DFT results

Within r²SCAN shifted to the HSE06 gap, AlB12C2 [Cm, no. 8] is found to have a calculated onset above band gap of 0.29 eV, an onset of direct absorption at 10 per μm of 1.13 eV, a direct absorption at 589 nm of 23 per μm and an efficiency of an ideal solar cell 0.5 μm thick by direct absorption of 20.4 %.

Within PET-OMAD-S (machine-learned potential), Mg4ZnSe5 [R3m] is found to have a lowest optical phonon at the zone centre (negative if imaginary) of 27.39 cm⁻¹.

Within r2SCAN meta-GGA, Sc3ZrFe [Pnma, no. 62] is found to have a net moment of 0.00 μB/atom.

Ca3Ni8Cu [R3m, no. 160] was studied in r2SCAN meta-GGA, where its states at the Fermi level equals 0.67 per eV per atom.